{"compound": "SrCa(O2)2", "space_group": "R-3", "method": "DFT (r2SCAN)", "ΔEf [eV atom⁻¹]": -2.03}
{"compound": "tetragonal Ag₂BeSnSe₄", "space_group": "I4̄", "system": "holes", "method": "r2SCAN + SOC", "remark": "The undoped crystal's own electrons and holes change the coefficient by 10 μV/K or more up to 10¹⁸ per cm³ at 900 K, and the second set's often at heavier doping and lower temperature too. Those values hang on the gap, and on giving electrons and holes the same relaxation time. r2SCAN usually makes a gap too narrow. HSE06 gives these bands a gap of 1.39 eV", "thermoelectric power at 600 K and a carrier density of 1e+18 cm⁻³ [μV K⁻¹]": 676, "thermoelectric power at 600 K and a carrier density of 1e+19 cm⁻³ [μV K⁻¹]": 480, "thermoelectric power at 600 K and a carrier density of 1e+20 cm⁻³ [μV K⁻¹]": 294, "thermoelectric power at 600 K and a carrier density of 1e+21 cm⁻³ [μV K⁻¹]": 142}
{"compound": "rhombohedral KLaTe₂", "space_group": "R3̄m", "method": "hybrid DFT (HSE06)", "calculated VBM–CBM gap [eV]": 2.20}
{"compound": "Sr2GaTiS5", "space_group": "Cmc21", "method": "DFT (r2SCAN)", "compression modulus [GPa]": 53}
{"compound": "hexagonal HfVInC", "space_group": "P6̄m2", "method": "DFT (r2SCAN)", "dNN(V–C) [Å]": 2.09, "dNN(Hf–C) [Å]": 2.23, "dNN(V–In) [Å]": 2.94, "dNN(Hf–In) [Å]": 3.12}
{"compound": "NiIr3Ga3", "space_group": "Cmmm", "method": "DFT (r2SCAN)", "mean atoms-in-molecules (AIM) basin volume for Ni [Å^3]": 11.7, "mean atoms-in-molecules (AIM) basin volume for Ir [Å^3]": 18.0, "mean atoms-in-molecules (AIM) basin volume for Ga [Å^3]": 11.9}
{"compound": "monoclinic NiPt₅", "space_group": "C2/m", "method": "DFT (r2SCAN)", "ΔEf [eV atom⁻¹]": -0.07}
{"compound": "tetragonal LaRhCuGaSn", "space_group": "P4/nmm", "method": "DFT (r2SCAN)", "interband ε2 at 0.5 eV": 52, "interband ε2 at 0.75 eV": 49, "interband ε2 at 1 eV": 40, "interband ε2 at 1.25 eV": 31, "interband ε2 at 1.5 eV": 24, "interband ε2 at 2 eV": 13}